{"formula": "tetragonal Ca2CuO2F2", "sg": "I4/mmm, #139", "xc": "r2SCAN", "unit cell volume [Å³]": 173.6, "number of atoms in the cell": 14}
{"formula": "double perovskite Ba2EuSbO6", "xc": "BLYP", "conventional cell volume (Z = 4) [Å³]": 655.6}
{"formula": "tetragonal Zr3SiO8", "sg": "I-42m, #121", "xc": "PBEsol", "cell volume [Å³]": 254.8, "number of formula units Z": 2}
{"formula": "AgCl", "sg": "Pm-3m", "xc": "PBEsol", "conventional cell volume [Å³]": 36.47, "number of formula units Z": 1}
{"formula": "FePtPd2", "sg": "F-43m", "xc": "SevenNet-0 (machine-learned potential)", "unit cell volume (16 atoms) [Å³]": 235.9, "volume per atom [Å³]": 14.75}
{"formula": "cubic antiperovskite K3OI", "xc": "HSE06", "unit cell volume [Å³]": 150.8, "number of atoms in the cell": 5}
{"formula": "hexagonal In2TeSe", "sg": "P-6m2, #187", "xc": "PET-OMAD-S+D3(BJ) (machine-learned potential)", "volume of the conventional unit cell [Å³]": 239.0, "number of formula units Z": 2}
{"formula": "trigonal PbNbAsO6", "sg": "P312, #149", "xc": "SCAN", "unit cell volume (Z = 1) [Å³]": 122.8}
{"formula": "orthorhombic Ga2SbP2As", "sg": "Pmm2, #25", "xc": "PBEsol", "unit-cell volume [Å³]": 287.0, "number of formula units Z": 2}
{"formula": "rhombohedral GeSi3", "sg": "R-3m, #166", "xc": "PBEsol", "cell volume V (hexagonal axes, 24 atoms) [Å³]": 498.0}
{"formula": "monoclinic AlTaWO7", "sg": "Cc, #9", "xc": "r2SCAN+rVV10", "unit cell volume (Z = 4) [Å³]": 436.4}
{"formula": "tetragonal BaPd2InSn", "sg": "P4/nmm, #129", "xc": "r2SCAN", "volume of the unit cell (10 atoms) [Å³]": 246.2}
{"formula": "tetragonal TiTa7", "sg": "P4/mmm, #123", "xc": "PET-OMat-S (machine-learned potential)", "unit cell volume [Å³]": 144.9, "number of formula units Z": 1}
{"formula": "hexagonal Mg3AlB8", "sg": "P6/mmm, #191", "xc": "PET-OMAD-S (machine-learned potential)", "conventional cell volume (12 atoms) [Å³]": 110.1}
{"formula": "tetragonal CsMg4Bi3", "sg": "P4/mmm, #123", "xc": "PBEsol", "cell volume (Z = 1) [Å³]": 262.6, "volume per atom [Å³]": 32.83}
{"formula": "rhombohedral LaH2Br", "sg": "R-3m, #166", "xc": "HSE06+D3", "unit cell volume (hexagonal axes) [Å³]": 449.0, "number of formula units Z": 6}